With r2SCAN meta-GGA, we obtain for B2MgO5Sr [P21/c] a vibrational free energy at 50 K of 100 meV atom⁻¹, a vibrational free energy at 100 K of 98 meV atom⁻¹, a vibrational free energy at 200 K of 91 meV atom⁻¹, a vibrational free energy at 298 K of 78 meV atom⁻¹, a vibrational free energy at 600 K of 6 meV atom⁻¹ and a vibrational free energy at 1000 K of -138 meV atom⁻¹.
Calculations on Fe6Ta7 [R-3m] with r2SCAN meta-GGA yield a vibrational free energy at 50 K of 32 meV atom⁻¹, a vibrational free energy at 100 K of 29 meV atom⁻¹, a vibrational free energy at 200 K of 12 meV atom⁻¹, a vibrational free energy at 298 K of -17 meV atom⁻¹, a vibrational free energy at 600 K of -146 meV atom⁻¹ and a vibrational free energy at 1000 K of -377 meV atom⁻¹.
Calculations on lithium triniobate (LiNb3O8) [C2/c] with r2SCAN meta-GGA yield a vibrational free energy at 50 K of 70 meV atom⁻¹, a vibrational free energy at 100 K of 69 meV atom⁻¹, a vibrational free energy at 200 K of 61 meV atom⁻¹, a vibrational free energy at 298 K of 46 meV atom⁻¹, a vibrational free energy at 600 K of -36 meV atom⁻¹ and a vibrational free energy at 1000 K of -200 meV atom⁻¹.
Calculations on K2Te3 [Pnma] with r2SCAN+rVV10 yield a vibrational free energy at 50 K of 15 meV atom⁻¹, a vibrational free energy at 100 K of 6 meV atom⁻¹, a vibrational free energy at 200 K of -28 meV atom⁻¹, a vibrational free energy at 298 K of -73 meV atom⁻¹, a vibrational free energy at 600 K of -256 meV atom⁻¹ and a vibrational free energy at 1000 K of -559 meV atom⁻¹.
Calculations on N3WY [C2/c] with r2SCAN meta-GGA yield a vibrational free energy at 50 K of 73 meV atom⁻¹, a vibrational free energy at 100 K of 71 meV atom⁻¹, a vibrational free energy at 200 K of 61 meV atom⁻¹, a vibrational free energy at 298 K of 43 meV atom⁻¹, a vibrational free energy at 600 K of -45 meV atom⁻¹ and a vibrational free energy at 1000 K of -216 meV atom⁻¹.
Calculations on α-RuP4 [P21/c] with r2SCAN meta-GGA yield a vibrational free energy at 50 K of 61 meV atom⁻¹, a vibrational free energy at 100 K of 60 meV atom⁻¹, a vibrational free energy at 200 K of 52 meV atom⁻¹, a vibrational free energy at 298 K of 37 meV atom⁻¹, a vibrational free energy at 600 K of -47 meV atom⁻¹ and a vibrational free energy at 1000 K of -215 meV atom⁻¹.
Calculations on O16Sr2Zr7 [R-3] with r2SCAN meta-GGA yield a vibrational free energy at 50 K of 65 meV atom⁻¹, a vibrational free energy at 100 K of 64 meV atom⁻¹, a vibrational free energy at 200 K of 56 meV atom⁻¹, a vibrational free energy at 298 K of 40 meV atom⁻¹, a vibrational free energy at 600 K of -44 meV atom⁻¹ and a vibrational free energy at 1000 K of -211 meV atom⁻¹.
Calculations on Cu2HgIn2S5 [Cm] with r2SCAN meta-GGA yield a vibrational free energy at 50 K of 32 meV atom⁻¹, a vibrational free energy at 100 K of 27 meV atom⁻¹, a vibrational free energy at 200 K of 5 meV atom⁻¹, a vibrational free energy at 298 K of -27 meV atom⁻¹, a vibrational free energy at 600 K of -168 meV atom⁻¹ and a vibrational free energy at 1000 K of -413 meV atom⁻¹.
Calculations on γ-titanium monohydride [P42/mmc] with r2SCAN meta-GGA yield a vibrational free energy at 50 K of 143 meV atom⁻¹, a vibrational free energy at 100 K of 142 meV atom⁻¹, a vibrational free energy at 200 K of 135 meV atom⁻¹, a vibrational free energy at 298 K of 123 meV atom⁻¹, a vibrational free energy at 600 K of 61 meV atom⁻¹ and a vibrational free energy at 1000 K of -63 meV atom⁻¹.
With r2SCAN+U, we obtain for BaCo3O6 [C2/m] a vibrational free energy at 50 K of 77 meV atom⁻¹, a vibrational free energy at 100 K of 76 meV atom⁻¹, a vibrational free energy at 200 K of 69 meV atom⁻¹, a vibrational free energy at 298 K of 55 meV atom⁻¹, a vibrational free energy at 600 K of -19 meV atom⁻¹ and a vibrational free energy at 1000 K of -171 meV atom⁻¹.
Calculations on O9Sc4V2 [P-3c1] with r2SCAN+U yield a vibrational free energy at 50 K of 67 meV atom⁻¹, a vibrational free energy at 100 K of 66 meV atom⁻¹, a vibrational free energy at 200 K of 60 meV atom⁻¹, a vibrational free energy at 298 K of 46 meV atom⁻¹, a vibrational free energy at 600 K of -32 meV atom⁻¹ and a vibrational free energy at 1000 K of -192 meV atom⁻¹.
Calculations on NiMn2O6 [P-31m] with r2SCAN+U yield a vibrational free energy at 50 K of 72 meV atom⁻¹, a vibrational free energy at 100 K of 71 meV atom⁻¹, a vibrational free energy at 200 K of 65 meV atom⁻¹, a vibrational free energy at 298 K of 52 meV atom⁻¹, a vibrational free energy at 600 K of -23 meV atom⁻¹ and a vibrational free energy at 1000 K of -177 meV atom⁻¹.
With r2SCAN+rVV10, we obtain for MgS4Sb2 [C2/m] a vibrational free energy at 50 K of 35 meV atom⁻¹, a vibrational free energy at 100 K of 32 meV atom⁻¹, a vibrational free energy at 200 K of 14 meV atom⁻¹, a vibrational free energy at 298 K of -14 meV atom⁻¹, a vibrational free energy at 600 K of -142 meV atom⁻¹ and a vibrational free energy at 1000 K of -370 meV atom⁻¹.
With r2SCAN meta-GGA, we obtain for Al2MoO9Sr3 [P-3m1] a vibrational free energy at 50 K of 68 meV atom⁻¹, a vibrational free energy at 100 K of 66 meV atom⁻¹, a vibrational free energy at 200 K of 58 meV atom⁻¹, a vibrational free energy at 298 K of 42 meV atom⁻¹, a vibrational free energy at 600 K of -42 meV atom⁻¹ and a vibrational free energy at 1000 K of -208 meV atom⁻¹.
Calculations on spinel tin(IV) nitride with r2SCAN meta-GGA yield a vibrational free energy at 50 K of 71 meV atom⁻¹, a vibrational free energy at 100 K of 70 meV atom⁻¹, a vibrational free energy at 200 K of 62 meV atom⁻¹, a vibrational free energy at 298 K of 47 meV atom⁻¹, a vibrational free energy at 600 K of -34 meV atom⁻¹ and a vibrational free energy at 1000 K of -195 meV atom⁻¹.
With r2SCAN meta-GGA, we obtain for CuO14S2Te2Y2 [P-1] a vibrational free energy at 50 K of 79 meV atom⁻¹, a vibrational free energy at 100 K of 77 meV atom⁻¹, a vibrational free energy at 200 K of 68 meV atom⁻¹, a vibrational free energy at 298 K of 51 meV atom⁻¹, a vibrational free energy at 600 K of -34 meV atom⁻¹ and a vibrational free energy at 1000 K of -199 meV atom⁻¹.
With r2SCAN+U, we obtain for NiWO4 [C2/m] a vibrational free energy at 50 K of 73 meV atom⁻¹, a vibrational free energy at 100 K of 71 meV atom⁻¹, a vibrational free energy at 200 K of 62 meV atom⁻¹, a vibrational free energy at 298 K of 46 meV atom⁻¹, a vibrational free energy at 600 K of -38 meV atom⁻¹ and a vibrational free energy at 1000 K of -204 meV atom⁻¹.
Calculations on Ir3Ge7-type molybdenum antimonide with r2SCAN meta-GGA yield a vibrational free energy at 50 K of 25 meV atom⁻¹, a vibrational free energy at 100 K of 21 meV atom⁻¹, a vibrational free energy at 200 K of -2 meV atom⁻¹, a vibrational free energy at 298 K of -35 meV atom⁻¹, a vibrational free energy at 600 K of -182 meV atom⁻¹ and a vibrational free energy at 1000 K of -437 meV atom⁻¹.
With r2SCAN+U, we obtain for olivine-type nickel(III) phosphate a vibrational free energy at 50 K of 87 meV atom⁻¹, a vibrational free energy at 100 K of 86 meV atom⁻¹, a vibrational free energy at 200 K of 80 meV atom⁻¹, a vibrational free energy at 298 K of 67 meV atom⁻¹, a vibrational free energy at 600 K of -4 meV atom⁻¹ and a vibrational free energy at 1000 K of -150 meV atom⁻¹.
With r2SCAN meta-GGA, we obtain for Bi3Al5O12 [Ia-3d] a vibrational free energy at 50 K of 72 meV atom⁻¹, a vibrational free energy at 100 K of 71 meV atom⁻¹, a vibrational free energy at 200 K of 62 meV atom⁻¹, a vibrational free energy at 298 K of 47 meV atom⁻¹, a vibrational free energy at 600 K of -35 meV atom⁻¹ and a vibrational free energy at 1000 K of -198 meV atom⁻¹.
With r2SCAN+rVV10, we obtain for ordered SnTe0.5Se1.5 [Pm] a vibrational free energy at 50 K of 22 meV atom⁻¹, a vibrational free energy at 100 K of 16 meV atom⁻¹, a vibrational free energy at 200 K of -10 meV atom⁻¹, a vibrational free energy at 298 K of -47 meV atom⁻¹, a vibrational free energy at 600 K of -205 meV atom⁻¹ and a vibrational free energy at 1000 K of -474 meV atom⁻¹.
Calculations on mercury(II) molybdate (HgMoO4) [C2/c] with r2SCAN meta-GGA yield a vibrational free energy at 50 K of 65 meV atom⁻¹, a vibrational free energy at 100 K of 62 meV atom⁻¹, a vibrational free energy at 200 K of 49 meV atom⁻¹, a vibrational free energy at 298 K of 27 meV atom⁻¹, a vibrational free energy at 600 K of -73 meV atom⁻¹ and a vibrational free energy at 1000 K of -262 meV atom⁻¹.
With r2SCAN meta-GGA, we obtain for CuO4PtZn [Imma] a vibrational free energy at 50 K of 67 meV atom⁻¹, a vibrational free energy at 100 K of 66 meV atom⁻¹, a vibrational free energy at 200 K of 57 meV atom⁻¹, a vibrational free energy at 298 K of 41 meV atom⁻¹, a vibrational free energy at 600 K of -44 meV atom⁻¹ and a vibrational free energy at 1000 K of -212 meV atom⁻¹.
Calculations on Ba2LaO6Ru [C2/m] with r2SCAN meta-GGA yield a vibrational free energy at 50 K of 50 meV atom⁻¹, a vibrational free energy at 100 K of 47 meV atom⁻¹, a vibrational free energy at 200 K of 32 meV atom⁻¹, a vibrational free energy at 298 K of 8 meV atom⁻¹, a vibrational free energy at 600 K of -104 meV atom⁻¹ and a vibrational free energy at 1000 K of -309 meV atom⁻¹.